Simulation summary

| crystal | symmetry | theory | cell volume V (12 atoms) [Å³] |
|---|---|---|---|
| orthorhombic yttrium ruthenium iridium germanide Y2RuIrGe2 | Pmc21 | DFT (r2SCAN) | 223.9 |